Compound & Space group & Theory & Result \\
\hline
Ba$_{4}$Zn$_{3}$In & I4/mmm & r2SCAN meta-GGA & resistivity times mean free path along worst axis 22.1 ×10⁻¹⁶ Ω m² \\
Co$_{4}$Al$_{3}$Si & P4/mmm & r2SCAN meta-GGA & resistivity times mean free path along worst axis 14.4 ×10⁻¹⁶ Ω m²; spin polarisation of current 33 % \\
Zr$_{6}$IrC$_{4}$ & Cmcm & r2SCAN meta-GGA & resistivity times mean free path along worst axis 64.6 ×10⁻¹⁶ Ω m² \\
PrNi2Ge2 & I4/mmm & r2SCAN meta-GGA & resistivity times mean free path along worst axis 12.7 ×10⁻¹⁶ Ω m² \\
Mg$_{3}$Ga$_{12}$Al & P4/mmm & r2SCAN meta-GGA & resistivity times mean free path along worst axis 10.3 ×10⁻¹⁶ Ω m² \\
Ca$_{3}$MgSn$_{12}$ & P4/mmm & r2SCAN meta-GGA & resistivity times mean free path along worst axis 21.2 ×10⁻¹⁶ Ω m² \\
Hf$_{4}$Ni$_{2}$SbP & Pm & r2SCAN meta-GGA & resistivity times mean free path along worst axis 50.1 ×10⁻¹⁶ Ω m² \\
SrAu3Sb & Cmcm & r2SCAN+rVV10 & resistivity times mean free path along worst axis 35.5 ×10⁻¹⁶ Ω m² \\